DFT results

According to self-consistent phonons (a learned potential corrected by r²SCAN, on DFT's structure as the potential relaxed it when warm), Sc2Tc3Si4 (P2_1/c) (temperature: 300) has a minimum static SCPH frequency in the supercell at 300 K with a machine-learned potential corrected to r2SCAN of 54 cm-1, a static ω of the softest cell-doubling phonon (T = 300 K, SCPH, r²SCAN-corrected ML potential) of 56 cm-1, a static frequency of the lowest Γ-point optical phonon at 300 K from SCPH with an r2SCAN-corrected potential of 54 cm-1, a σ^A (300 K, SCPH, r²SCAN-corrected MLIP, incl. zero-point motion) of 0.17, a volume at 300 K from SCPH with an r2SCAN-corrected machine-learned potential of 15.04 Å3/atom and a SCPH phonon free energy at 300 K using a machine-learned potential corrected to r2SCAN of 14.9 meV atom⁻¹. At the self-consistent phonons (a learned potential corrected by r²SCAN+rVV10, on DFT's structure as the potential relaxed it when warm) level, Sc3Sb2Te (P6_3/mmc) (temperature: 300) shows a minimum static SCPH frequency in the supercell at 300 K with a machine-learned potential corrected to r2SCAN of 26 cm-1, a static ω of the softest cell-doubling phonon (T = 300 K, SCPH, r²SCAN-corrected ML potential) of 26 cm-1, a static frequency of the lowest Γ-point optical phonon at 300 K from SCPH with an r2SCAN-corrected potential of 49 cm-1, a σ^A (300 K, SCPH, r²SCAN-corrected MLIP, incl. zero-point motion) of 0.19, a volume at 300 K from SCPH with an r2SCAN-corrected machine-learned potential of 25.49 Å3/atom and a SCPH phonon free energy at 300 K using a machine-learned potential corrected to r2SCAN of -28.9 meV atom⁻¹.